| Crystal | Space group | Functional | Remark | Net magnetic moment per formula unit [μB] |
|---|---|---|---|---|
| rhombohedral NbRuCoAl₉ | R3 | GGA-PBEsol | another spin order may be lower | 1.44 |
| monoclinic SrPuI₄ | C2/m | r²SCAN+rVV10 | - | 6.0 |
| SrCr2Ga2O7 | C2/c | r²SCAN | another spin order may be lower | 6.0 |
| orthorhombic TlBaBiF₆ | Cmcm | r²SCAN | - | 0.00 |